Calculated properties

Q: What does r²SCAN give for intermetallic Tb2RhAl3(20-25) (R-3m, No. 166)?
A: The work function is 3.43 eV.

Q: What does r²SCAN give for a (011)-oriented surface of Y4Pd3Si (yttrium palladium silicide) (Pmm2, No. 25) (Y termination above Y, Pd and Si)?
A: The work function is 3.04 eV.

Task: estimate the HSE result for intermetallic Ni5Cu(110) (P4/mmm, No. 123) (3.5 Å slab).
Answer: work function 4.61 eV

Q: What does r²SCAN give for a (110)-oriented surface of Y4Fe3B6 (yttrium iron boride) (C2/m, No. 12) (half a plane of Y termination above 2 B and Y)?
A: The work function is 2.89 eV.

Q: What does r²SCAN give for a (10-10)-oriented surface of LaRh6Ge4 (lanthanum rhodium germanide) (P-6m2, No. 187) (half a plane of La termination above Rh)?
A: The work function is 3.52 eV.

Q: What does r²SCAN+rVV10 give for intermetallic TiMoTc(151) (Cmcm, No. 63)?
A: The work function is 4.26 eV.

Q: What does r²SCAN give for a (20-1)-oriented surface of Ba2AgMoO6 (barium silver molybdenum oxide) (C2/m, No. 12) (BaO2 termination above O)?
A: The work function is 4.52 eV.

Task: estimate the r²SCAN result for PdAsSe(100) (P2_13, No. 198) (AsSe termination above Pd).
Answer: work function 5.04 eV

Q: What does N12 give for a (100)-oriented surface of ScZrTi2P2 (scandium zirconium titanium phosphide) (I4mm, No. 107) (5.5 Å slab)?
A: The work function is 3.26 eV.

Task: estimate the AM05 result for Si4C(11-20) (R-3m, No. 166) (7.0 Å slab).
Answer: work function 4.38 eV

Task: estimate the r²SCAN result for intermetallic La2Pd3AuSn4(100) (P-4m2, No. 115) (LaPd2Sn2 termination above LaPdAuSn2).
Answer: work function 4.05 eV

Task: estimate the HSE12+SOC result for the (001) surface of InAlPSb (P21/m) (9.7 Å film).
Answer: work function 4.42 eV